When AlAgO2 in Pna2_1 is calculated with r²SCAN, the bulk over shear modulus is 3.81, the longitudinal sound speed is 5.50 km/s, the transverse sound speed is 2.42 km/s, the mean sound speed is 2.74 km/s, the Debye temperature is 349 K and the minimum lattice thermal conductivity is 1.1 W/(m K).